* wurtzite beryllium telluride in P63mc, electrons as charge carriers: r2SCAN + spin-orbit coupling maximum PF/τ at 300 K 44 ×10¹⁰ W/(m K² s), maximum PF/τ at 600 K 120 ×10¹⁰ W/(m K² s), maximum PF/τ at 900 K 190 ×10¹⁰ W/(m K² s)